DFT results

In3P2As [I-4m2]
functional: LDA
cell volume V: 308.1 Å³
number of atoms in the cell: 12
volume per atom: 25.67 Å³

Zr2SiGeO8 [Imm2, orthorhombic]
functional: SevenNet-0+D3(BJ) (machine-learned potential)
cell volume V (24 atoms): 261.1 Å³

BiAlO3 [R3m, rhombohedral]
functional: PBE
volume of the conventional unit cell (hexagonal axes): 173.8 Å³
number of formula units Z: 3
volume per atom: 11.59 Å³

NaSbTe2 [R-3m, rhombohedral]
functional: HSE06
unit cell volume (hexagonal axes, Z = 3): 378.0 Å³

MgTiPd2Bi2 [I-42d]
functional: r2SCAN
cell volume V (Z = 4): 518.6 Å³

PdPtNi2 [P2/m, monoclinic]
functional: SevenNet-0 (machine-learned potential)
unit cell volume: 53.99 Å³
number of atoms in the cell: 4

GaNbO4 [F-43m, cubic]
functional: optB86b-vdW
unit cell volume (Z = 4): 607.5 Å³
volume per atom: 25.31 Å³

cubic AlP
functional: PBEsol
volume of the unit cell (Z = 4): 164.3 Å³
volume per atom: 20.53 Å³

RuSF3 [Cc, monoclinic]
functional: r2SCAN
unit cell volume (Z = 4): 296.6 Å³

LaMn2Ge2 [I4/mmm, tetragonal]
functional: r2SCAN+rVV10
conventional cell volume (10 atoms): 195.2 Å³

LiBePO4 [I-4, tetragonal]
functional: PBE
unit-cell volume (Z = 2): 143.2 Å³

Mg2Al6N [Fm-3m, cubic]
functional: PBEsol
volume of the unit cell: 575.0 Å³
number of formula units Z: 4
volume per atom: 15.97 Å³